1. AlSb₃Se₆ (space group P2₁/m, No. 11): r²SCAN+rVV10 volume of the conventional unit cell (Z = 2) 555.6 Å³